First-principles data

We ran DFT-r2SCAN on La2Cu3Zn6 [P-62m] and found that its Re(ε) at 633 nm is -14 and its imaginary part of the dielectric function at 633 nm is 18. We ran DFT-r2SCAN on AlHf4S8 [F-43m] and found that its Re(ε) at 633 nm is 3.9 and its imaginary part of the dielectric function at 633 nm is 1.4. When Sc4ZrNi [P4/mmm] is calculated with DFT-r2SCAN, the Re(ε) at 633 nm is -3.4 and the imaginary part of the dielectric function at 633 nm is 12. When ScMg2Zr2 [I4/mmm] is calculated with DFT-r2SCAN, the Re(ε) at 633 nm is -4.5 and the imaginary part of the dielectric function at 633 nm is 25. When In4Sn4Bi [I4/mmm] is calculated with DFT-r2SCAN, the Re(ε) at 633 nm is -41 and the imaginary part of the dielectric function at 633 nm is 28. We ran DFT-r2SCAN on Ca2Au2Ga [Immm] and found that its Re(ε) at 633 nm is -15 and its imaginary part of the dielectric function at 633 nm is 8.1. We ran DFT-r2SCAN on Pd3In2Sb [Cmcm] and found that its Re(ε) at 633 nm is -8.6 and its imaginary part of the dielectric function at 633 nm is 12. We ran DFT-r2SCAN on Ta7Nb5 [Cmmm] and found that its Re(ε) at 633 nm is -3.0 and its imaginary part of the dielectric function at 633 nm is 9.7. When ScTaPd14 [P4/mmm] is calculated with DFT-r2SCAN, the Re(ε) at 633 nm is -3.0 and the imaginary part of the dielectric function at 633 nm is 32. When MnP-type tungsten phosphide is calculated with DFT-r2SCAN, the Re(ε) at 633 nm is 7.2 and the imaginary part of the dielectric function at 633 nm is 26. When Ba3In2Ge4 [C2/m] is calculated with DFT-r2SCAN, the Re(ε) at 633 nm is 8.6 and the imaginary part of the dielectric function at 633 nm is 13. When Ba2Ag6ZnGa [R-3m] is calculated with DFT-r2SCAN, the Re(ε) at 633 nm is -11 and the imaginary part of the dielectric function at 633 nm is 15. We ran DFT-r2SCAN on Rh4Cu15Au [P4/mmm] and found that its Re(ε) at 633 nm is -9.4 and its imaginary part of the dielectric function at 633 nm is 20. When Ti4AlSnC2 [P-6m2] is calculated with DFT-r2SCAN, the Re(ε) at 633 nm is 4.4 and the imaginary part of the dielectric function at 633 nm is 18. When TaVGeC [P-6m2] is calculated with DFT-r2SCAN, the Re(ε) at 633 nm is 0.50 and the imaginary part of the dielectric function at 633 nm is 18. We ran DFT-r2SCAN on V4ZnGeC2 [P-6m2] and found that its Re(ε) at 633 nm is -1.1 and its imaginary part of the dielectric function at 633 nm is 25. When BaCa2Ga2Ge2 [Immm] is calculated with DFT-r2SCAN, the Re(ε) at 633 nm is 10 and the imaginary part of the dielectric function at 633 nm is 13. When Hf2BSe [R-3m] is calculated with DFT-r2SCAN, the Re(ε) at 633 nm is 7.9 and the imaginary part of the dielectric function at 633 nm is 10. When Sc2ZrN3 [P-3m1] is calculated with DFT-r2SCAN, the Re(ε) at 633 nm is -0.83 and the imaginary part of the dielectric function at 633 nm is 0.89. When Ba2PtAu [Amm2] is calculated with DFT-r2SCAN, the Re(ε) at 633 nm is 5.7 and the imaginary part of the dielectric function at 633 nm is 15. When Ca2GaSnN [P21/m] is calculated with DFT-r2SCAN, the Re(ε) at 633 nm is 9.5 and the imaginary part of the dielectric function at 633 nm is 9.8. When Lu5Re2C7 [Cmmm] is calculated with DFT-r2SCAN, the Re(ε) at 633 nm is 8.1 and the imaginary part of the dielectric function at 633 nm is 14. When YZn10Ga2 [Fmmm] is calculated with DFT-r2SCAN, the Re(ε) at 633 nm is -11 and the imaginary part of the dielectric function at 633 nm is 45. When YMg2Cu2 [I4/mmm] is calculated with DFT-r2SCAN, the Re(ε) at 633 nm is -9.7 and the imaginary part of the dielectric function at 633 nm is 12. When La4RhTe2Se [P2/m] is calculated with r2SCAN+rVV10, the Re(ε) at 633 nm is 5.9 and the imaginary part of the dielectric function at 633 nm is 6.4. When Heusler DyAu2In is calculated with DFT-r2SCAN, the Re(ε) at 633 nm is -19 and the imaginary part of the dielectric function at 633 nm is 11. When SrLaZn4 [Imm2] is calculated with DFT-r2SCAN, the Re(ε) at 633 nm is -9.2 and the imaginary part of the dielectric function at 633 nm is 16. When LiPd2Au5 [I4/mmm] is calculated with DFT-r2SCAN, the Re(ε) at 633 nm is -10 and the imaginary part of the dielectric function at 633 nm is 15. When Ca2Pt3AgZn4 [P-4m2] is calculated with DFT-r2SCAN, the Re(ε) at 633 nm is -8.9 and the imaginary part of the dielectric function at 633 nm is 16. We ran DFT-r2SCAN on Rh2Sn [Pnma] and found that its Re(ε) at 633 nm is -7.0 and its imaginary part of the dielectric function at 633 nm is 21. We ran DFT-r2SCAN on La3Mo2N6 [I4/mmm] and found that its Re(ε) at 633 nm is 4.0 and its imaginary part of the dielectric function at 633 nm is 3.2. When Zr2RhAs [P21/m] is calculated with DFT-r2SCAN, the Re(ε) at 633 nm is 5.0 and the imaginary part of the dielectric function at 633 nm is 18.